When Ti2CGe MAX phase [P63/mmc] is calculated with r2SCAN meta-GGA, the unit-cell volume (8 atoms) is 106.4 Å³ and the volume per atom is 13.30 Å³.

When Rb3RhH6 [Fm-3m] is calculated with AM05, the unit-cell volume (40 atoms) is 663.5 Å³.

We ran r²SCAN+rVV10 on Cs3PaNp2Te6 [C2/m, #12] and found that its unit-cell volume is 973.7 Å³ and its number of formula units Z is 2.

When W3HfSe6Te2 [P3m1, #156] is calculated with PBE+D3(BJ), the unit-cell volume is 263.0 Å³ and the number of formula units Z is 1.

We ran r2SCAN meta-GGA on Cs3SnF5 [Cm, #8] and found that its unit-cell volume (Z = 2) is 437.4 Å³.

When MnPt9Ge2 [P4/mmm, #123] is calculated with r2SCAN meta-GGA, the unit-cell volume (12 atoms) is 181.6 Å³.

We ran GGA-PBEsol on Na2LaBiSe4 [P2/m, #10] and found that its unit-cell volume (Z = 1) is 216.4 Å³.

When rhodium triarsenide [Im-3, #204] is calculated with RPBE, the unit-cell volume is 640.3 Å³ and the number of formula units Z is 8.

We ran AM05 on fcc gold and found that its unit-cell volume (4 atoms) is 67.80 Å³ and its volume per atom is 16.95 Å³.

We ran PET-OMat-S (machine-learned potential) on Ti3W3Al2C4 [P3m1] and found that its unit-cell volume is 150.7 Å³ and its number of formula units Z is 1.

When Tl2Ni3F8 [C2/m, #12] is calculated with r²SCAN+U, the unit-cell volume (26 atoms) is 415.7 Å³.

When Co2PdGa2 [Immm, #71] is calculated with r2SCAN meta-GGA, the unit-cell volume is 132.1 Å³, the number of formula units Z is 2 and the volume per atom is 13.21 Å³.

When CuPt-ordered InGaAs2 [R3m] is calculated with SevenNet-0+D3(BJ) (machine-learned potential), the unit-cell volume (hexagonal axes) is 308.4 Å³ and the number of formula units Z is 3.

When LaCe3O4Se3 [Amm2, #38] is calculated with r2SCAN meta-GGA, the unit-cell volume (22 atoms) is 452.3 Å³.

When H-phase Ti2CS is calculated with r2SCAN meta-GGA, the unit-cell volume is 99.97 Å³ and the number of atoms in the cell is 8.

We ran r2SCAN meta-GGA on Hf6ZnAs2 [P-62m, #189] and found that its unit-cell volume (Z = 1) is 172.8 Å³ and its volume per atom is 19.20 Å³.

When CoNi3GeSi3 [Pm] is calculated with DFT-LDA, the unit-cell volume is 94.31 Å³ and the number of atoms in the cell is 8.

We ran r²SCAN0 on ThO2 [Fm-3m] and found that its unit-cell volume is 173.9 Å³ and its number of formula units Z is 4.

We ran r2SCAN meta-GGA on yttrium fluoroselenide [P4/nmm, #129] and found that its unit-cell volume is 106.3 Å³ and its number of formula units Z is 2.

When VTa8 [I4/mmm, #139] is calculated with HSE03, the unit-cell volume is 317.0 Å³ and the number of atoms in the cell is 18.

When Cd5SSe4 [I-4] is calculated with PET-OMat-S (machine-learned potential), the unit-cell volume is 582.1 Å³ and the number of formula units Z is 2.

When cadmium sulfide [P6_3/mmc, #194] is calculated with GGA-PBE, the unit-cell volume is 84.05 Å³ and the number of atoms in the cell is 4.

When Ti2ReRu [Fm-3m] is calculated with GGA-PBE, the unit-cell volume (Z = 4) is 238.2 Å³.

When Pb9Si7 [Cm, #8] is calculated with PET-MAD-S 1.6 (machine-learned potential), the unit-cell volume (Z = 2) is 1005 Å³ and the volume per atom is 31.41 Å³.